* MoMnP (space group P6̄2m, No. 189): r2SCAN magnetic moment per formula unit 0.00 μB
* CrRu₂In (space group R3̄m, No. 166): optB86b-vdW (remark: not the ground state) magnetic moment 0.00 μB per formula unit
* MnPtNi6 (space group P4/mmm): PBE (remark: another spin order may be lower) net magnetic moment 7.07 μB/formula unit
* Y₃Cu₆Sn₅ (space group Immm, No. 71): r2SCAN net magnetic moment 0.00 μB per formula unit
* Mg₂NbN₃ (space group Cc, No. 9): r2SCAN total spin moment 0.00 μB per formula unit
* Fe4CoAl5 (space group P4/mmm): PBEsol (remark: other calculations of this phase find no net moment) magnetic moment per formula unit 2.56 μB
* ScTe₃ (space group Cmcm, No. 63): PBEsol total magnetic moment 0.00 μB/formula unit
* cobalt arsenide sulfide (space group Pca2₁, No. 29): r2SCAN magnetic moment per formula unit 0.00 μB
* CrNi₄Au₃ (space group I4/mmm, No. 139): r2SCAN (remark: another spin order may be lower) magnetic moment 5.97 μB/formula unit
* Sc₂Cr₂Co₁₅ (space group R3̄m, No. 166): r2SCAN magnetic moment per formula unit 24.11 μB
* Ag2MnSiSe4 (space group I-4): r2SCAN magnetic moment 0.00 μB/formula unit
* ThFeAsN (space group P4/nmm, No. 129): r2SCAN net magnetic moment 0.00 μB/formula unit
* RbCuO (space group Pnma, No. 62): HSE06 total magnetic moment 0.00 μB per formula unit
* YCr2CoC (space group P4/mmm): HSE06 (remark: doubtful: it relaxed to a cell whose proportions differ from the given one's by over 8%; another spin order may be lower) net magnetic moment 7.55 μB/formula unit
* Cu₁₆In₈Al₇SbS₃₂ (space group P4̄, No. 81): r²SCANh total spin moment 0.00 μB per formula unit
* TlCrF₄ (space group C2/c, No. 15): r²SCAN+U total magnetic moment 0.00 μB/formula unit
* K₃NbS₄ (space group I4̄3m, No. 217): r²SCAN+D3 net magnetic moment 0.00 μB per formula unit
* VNbO₄ (space group P4̄2₁m, No. 113): PBE (remark: other calculations of this phase find no net moment) total magnetic moment 2.00 μB/formula unit
* Ni3Sn-type Sc₃In: r2SCAN net magnetic moment 1.9 μB per formula unit
* calcium selenate (space group I4₁/a, No. 88): r²SCAN+rVV10 magnetic moment per formula unit 0.00 μB
* Co₂Ni₃Sb (space group P6₃/m, No. 176): r2SCAN total magnetic moment 5.2 μB/formula unit
* SiHS (space group P2₁/c, No. 14): r2SCAN total spin moment 0.00 μB/formula unit
* EuCo₄As₃ (space group P4/mmm, No. 123): r2SCAN (remark: another spin order may be lower) total magnetic moment 7.05 μB/formula unit
* nickel(II) hexafluorosilicate (space group R3̄, No. 148): PBE magnetic moment 0.00 μB/formula unit
* Cu2ZnSiSe3S (space group Cm): HSE06 net magnetic moment 0.00 μB/formula unit
* BaCoF₄ (space group Cmc2₁, No. 36): PBEsol (remark: in its own antiferromagnetic order) total spin moment per formula unit 0.00 μB
* La₃ScO₆ (space group R3̄, No. 148): HSE06 net magnetic moment 0.00 μB/formula unit
* Ca₁₀NiCr₉O₃₈(O₂) (space group C2, No. 5): r²SCAN+U (remark: the magnetic order is undecided) magnetic moment 4.00 μB per formula unit
* KRh2P2 (space group I4/mmm): HSEsol magnetic moment 0.00 μB/formula unit
* monoclinic gallium sesquiselenide: optB86b-vdW magnetic moment 0.00 μB/formula unit
* Na2Ca2NpO6 (space group C2/m): r²SCAN+U magnetic moment per formula unit 1.00 μB
* La₂PdAl₄Ge₂ (space group I4/mmm, No. 139): r2SCAN magnetic moment per formula unit 0.00 μB